Calculated properties

Crystal  Symmetry  System  Method  Remark  ΔHf (EF = E_VBM + Eg/2) [eV]
rhombohedral CdSnF6  R-3  H_i defect, growth conditions giving the lowest defect formation energy  r2SCAN with HSE06 band edges  further charges may be stable  -0.28
orthorhombic ordered Hg0.5Cd0.5Te  Pmn21  N_Te defect, Wyckoff position 2a at (0, 0.42, 0.87), chemical potentials most favourable to the defect  r2SCAN+rVV10 with HSE06 band edges  -  3.71
BiGaTeO6  P312  Sb on Te's site, in the growth that favours it most  r2SCAN with HSE06 band edges  -  -0.01
monoclinic AgZnGaS3  Cm  Zn_Ag defect, growth conditions giving the lowest defect formation energy  r2SCAN with HSE06 band edges  -  0.40
monoclinic RbTi2Br9  P2/c  substitutional vanadium on the Ti site, in equilibrium with the competing phases the host would decompose into  r2SCAN+rVV10 with HSE06 band edges  -  1.20
ε-Ag2V4O11  -  Sr_Ag defect, in equilibrium with the competing phases the host would decompose into  r2SCAN with HSE06 band edges  -  0.07
CoBO3  R-3c  interstitial Co, in equilibrium with the phases into which the crystal would decompose  r2SCAN with HSE06 band edges  further charges may be stable  5.64
orthorhombic Ba2MgBi2  Cmc21  La_Ba defect, Wyckoff position 4a at (0, 0.03, 0), chemical potentials most favourable to the defect  r2SCAN+rVV10 with HSE06 band edges  further charges may be stable  -0.06
tetragonal In2MoO6  P42/mnm  Mo_i defect, growth conditions giving the lowest defect formation energy  r2SCAN with HSE06 band edges  further charges may be stable  -5.24
Ag2InAlO4  P-3m1  Sn on In's site, in equilibrium with the phases into which the crystal would decompose  r2SCAN with HSE06 band edges  -  -0.03
CuBSe2  Pna21  F on Se's site, site 4a at 0.11 0.14 0.61, in the growth that favours it most  r2SCAN with HSE06 band edges  -  2.19
cubic In7GeIrO8  F-43m  F_O defect, Wyckoff 16e, fractional coordinates (0.6, 0.6, 0.6), defect formation energy minimized over allowed chemical potentials  r2SCAN with HSE06 band edges  -  -0.28